Computed values

| compound | symmetry | functional | result |
|---|---|---|---|
| BeSiO$_{3}$ | Ibam | r2SCAN shifted to the HSE06 gap | n (E ∥ a, λ = 589 nm) 1.58; refractive index n$_{b}$ at 589 nm 1.57; refractive index for 589 nm light polarised parallel to the c-axis 1.57 |
| barium cerium copper selenide (BaCeCuSe$_{3}$) | Cmcm | r2SCAN+rVV10 shifted to the HSE06 gap | n (E ∥ a, λ = 589 nm) 2.51; refractive index n$_{b}$ at 589 nm 2.42; refractive index for 589 nm light polarised parallel to the c-axis 2.52 |
| barium copper hydride (BaCu$_{2}$H$_{4}$) | Cc | r2SCAN shifted to the HSE06 gap | n(589 nm, E ⊥ ab) 2.65; n (E ∥ a, λ = 589 nm) 2.68; refractive index n$_{b}$ at 589 nm 2.68 |
| Sr$_{6}$MnIn(BO$_{3}$)$_{6}$ | P$\bar{1}$ | r2SCAN+U shifted to the HSE06 gap | n (λ = 589 nm, E at 18° to c) 1.73; real part of the refractive index at 589 nm with the electric field 31° off the b axis 1.78; refractive index for 589 nm light polarised at an angle of 52° to the a-axis 1.81 |